Computed values

compound & theory & remark & result \\
\hline
Cmcm BaPdS2(110) on P-3m1 CaMg2Sb2(0001) & r²SCAN+rVV10 & - & work of separation 0.595 J/m²; shortest distance across 2.49 Å; interface dipole -1.05 eV \\
film of Ag(100) on SnO₂(110) & r²SCAN+rVV10 & this method failed a lab check: work of separation & work of separation 1.30 J/m² \\
film of tetragonal GeO₂(100) on PbF₄(001) & r²SCAN+rVV10 & - & work of separation 0.65 J/m²; shortest distance across 1.90 Å; interface dipole -1.45 eV \\
film of Ge(110) on AlP(110) & r²SCAN+rVV10 & - & work of separation 2.26 J/m²; shortest distance across 2.36 Å; interface dipole 0.353 eV \\
film of rhombohedral BaTiO₃(112̄0) on Mg₂Ge(111) & r²SCAN+rVV10 & - & work of separation 0.988 J/m²; shortest distance across 1.93 Å; interface dipole 0.323 eV \\
film of PtCoO₂(0001) on Ca₄Bi₂O(001) & r²SCAN+rVV10 & this method failed a lab check: work of separation & work of separation 2.76 J/m² \\
Fm-3m NbN(100) on P63/mmc Ti2InN(0001) & r²SCAN+rVV10 & - & work of separation 3.54 J/m²; shortest distance across 2.06 Å; contact potential -1.68 eV \\
film of Co₂Si(001) on ScSi(010) & r²SCAN+rVV10 & - & work of separation 3.60 J/m²; shortest distance across 2.23 Å; contact potential 2.10 eV \\
R-3c LaAlO3(0001) on R-3m MgAl2Se4(0001) & r²SCAN+rVV10 & - & work of separation 0.29 J/m²; shortest distance across 3.17 Å; interface dipole -0.14 eV \\
film of BaMg₂Sb₂(0001) on GaAs(111)B & r²SCAN+rVV10 & - & work of separation 1.22 J/m²; shortest distance across 2.59 Å; interface dipole -1.58 eV \\
film of Ir₃Si₄(100) on Ir₂Si(001) & r²SCAN+rVV10 & - & work of separation 3.97 J/m²; shortest distance across 2.30 Å; contact potential -0.51 eV \\
Pnma PtSi(011) on Pnma Co2Si(100) & r²SCAN+rVV10 & - & work of separation 3.69 J/m²; shortest distance across 2.20 Å; contact potential 1.01 eV \\
P6/mmm FeSn(0001) on Fm-3m Al(111) & r²SCAN+rVV10 & - & work of separation 2.75 J/m²; shortest distance across 2.41 Å; contact potential 0.588 eV \\
film of ZrRh₃(110) on MgGeP₂(110) & r²SCAN+rVV10 & this method failed a lab check: work of separation & work of separation 3.70 J/m² \\
I4/mmm Pt2Si(101) on I4/mmm Pa(101) & r²SCAN+rVV10 & - & work of separation 3.60 J/m²; shortest distance across 2.67 Å; contact potential 1.41 eV \\
film of NiSi(011) on CaCrO₄(110) & r²SCAN+rVV10 & this method failed a lab check: work of separation & work of separation 1.65 J/m² \\
film of TiC(100) on cubic NbN(100), coincidence cell 2 & r²SCAN+rVV10 & - & work of separation 1.80 J/m²; shortest distance across 2.07 Å; contact potential 1.67 eV \\
P-6m2 NbN(10-11) on Im-3m W(111) & r²SCAN+rVV10 & - & work of separation 5.11 J/m²; shortest distance across 2.04 Å; contact potential -0.71 eV \\
film of SrAg₅(0001) on WS₂(0001) & r²SCAN+rVV10 & this method failed a lab check: work of separation & work of separation 0.744 J/m² \\
Pd(001) on BaO-ended BaSnO3(001) (cubic perovskite structure) & r²SCAN+rVV10 & this method failed a lab check: a work of adhesion's change between two substrates & work of separation 1.02 J/m²; work of adhesion (at most twice the metal's surface energy) 1.02 J/m²; contact angle 121 degrees \\
Fm-3m ZrN(100) on Fm-3m HfC(100) & r²SCAN+rVV10 & - & work of separation 4.28 J/m²; shortest distance across 2.25 Å; contact potential -1.95 eV \\
interface between Pd(001) and quartz-structured SiO₂(0001) & r²SCAN+rVV10 & this method failed a lab check: a work of adhesion's change between two substrates & work of separation 0.410 J/m²; work of adhesion (at most twice the metal's surface energy) 0.414 J/m²; contact angle 143 degrees \\
film of Al(111) on Cu₂GeTe₃(101) & r²SCAN+rVV10 & - & work of separation 1.31 J/m²; shortest distance across 2.50 Å; contact potential -0.567 eV \\
film of CdBr₂(0001) [4H polytype] on tetragonal PbTiO₃(100) & r²SCAN+rVV10 & - & work of separation 0.296 J/m²; shortest distance across 3.10 Å; interface dipole -0.161 eV \\
film of Zn(0001) on Pb(111) & r²SCAN+rVV10 & - & work of separation 0.92 J/m²; shortest distance across 3.00 Å; contact potential 0.68 eV \\
Im-3m Nb(100) on I-42m NiSi3P4(100) & r²SCAN+rVV10 & this method failed a lab check: work of separation & work of separation 4.15 J/m² \\
film of RbSmSe₂(101̄1) on ZnO(101̄0) & r²SCAN+rVV10 & - & work of separation 0.642 J/m²; shortest distance across 2.41 Å; interface dipole -1.40 eV \\
interface between Ru(0001) and corundum-structured In₂O₃(011̄2) & r²SCAN+rVV10 & this method failed a lab check: a work of adhesion's change between two substrates & work of separation 2.29 J/m²; work of adhesion (at most twice the metal's surface energy) 2.29 J/m²; contact angle 107 degrees \\
film of GaSb(110) on Bi₂Ti₄O₁₁(201) & r²SCAN+rVV10 & - & work of separation 0.50 J/m²; shortest distance across 1.87 Å \\
film of Ga₂AsP(100) [zincblende (110)] on ZnGeAs₂(110) & r²SCAN+rVV10 & - & work of separation 1.83 J/m²; shortest distance across 2.33 Å; interface dipole 0.00 eV \\
I4/mcm Zr2Ni(101) on Pnma YF3(010) & r²SCAN+rVV10 & this method failed a lab check: work of separation & work of separation 0.93 J/m² \\
film of FeAs₂(010) on InGaZnO₄(112̄0) & r²SCAN+rVV10 & - & work of separation 0.765 J/m²; shortest distance across 1.75 Å; interface dipole 0.329 eV \\